## Li3LaY2Te6 (C2/m)
r²SCAN+rVV10 results
mean Bader basin volume (Li): 4.3 Å³
mean Bader basin volume (La): 22.9 Å³
mean Bader basin volume (Y): 16.4 Å³
mean Bader basin volume (Te): 47.4 Å³

## GaRhS3 (Pnma)
r²SCAN with spin–orbit coupling results
undoped Seebeck coefficient (a, 900 K): -215 μV/K
undoped Seebeck coefficient (c, 900 K): 154 μV/K

## CsCuAuBr6 (P1, No. 1)
r²SCAN+rVV10 results
sizes of spin moments (with spin-orbit coupling, Cu): 0.48 μB
net spin moment (with spin-orbit coupling): 0.99 μB per formula unit

## La9Ga4 (I4/m, No. 87)
MACE-MPA-0 (machine-learned potential) results
volume: 30.2 Å³ per atom